Computed values

According to DFT (LDA), Cs2AuI in P4/mmm has a unit cell volume (4 atoms) of 144.7 Å³.

At the PET-OMat-S (machine-learned potential) level, BaCa3Zn2 in P4mm shows a unit cell volume of 201.0 Å³ and a number of formula units Z of 1.

At the DFT-PBE level, In4Al2As5N in Cm shows a unit cell volume of 593.3 Å³ and a number of atoms in the cell of 24.

At the MACE-MPA-0 (machine-learned potential) level, Mg3CuGa3Ge2 in P-62m shows a cell volume V (Z = 1) of 161.9 Å³ and a volume per atom of 17.99 Å³.

According to DFT-r2SCAN, Tl4BS3I in Cm has a unit cell volume (Z = 2) of 555.1 Å³ and a volume per atom of 30.84 Å³.

According to SevenNet-0 (machine-learned potential), KLiSO in P3m1 has a unit cell volume (8 atoms) of 173.7 Å³ and a volume per atom of 21.72 Å³.

At the DFT-r2SCAN level, half-Heusler NbRhSn shows a volume of the unit cell of 234.6 Å³ and a number of atoms in the cell of 12.

According to DFT-PBEsol, Mg2HgZnSe4 in I-42m has a volume of the unit cell (16 atoms) of 412.4 Å³.

According to PET-OMat-S (machine-learned potential), Ir8Ni3 in C2/m has a cell volume V (22 atoms) of 299.2 Å³ and a volume per atom of 13.60 Å³.

According to EAM (force field), WAu4 in R-3m has a conventional cell volume (hexagonal axes, 15 atoms) of 258.2 Å³ and a volume per atom of 17.22 Å³.

According to DFT-r2SCAN, tetragonal TiBe12 has a unit-cell volume (Z = 2) of 222.3 Å³ and a volume per atom of 8.550 Å³.

According to DFT-r2SCAN, AuAgPd6In4 in P3m1 has a unit cell volume of 206.1 Å³ and a number of atoms in the cell of 12.

According to MACE-MPA-0+D3(BJ) (machine-learned potential), SiH3Br in Cmc21 has a volume of the conventional unit cell of 342.8 Å³ and a number of atoms in the cell of 20.

At the DFT-HSE06 level, LaSeS in Cm shows a unit cell volume (Z = 4) of 336.1 Å³.

According to r2SCAN+rVV10, Al2SiTe in Pna21 has a unit cell volume (Z = 4) of 419.5 Å³.

At the DFT-r2SCAN level, diamond cubic Si shows a volume of the unit cell of 161.4 Å³ and a number of atoms in the cell of 8.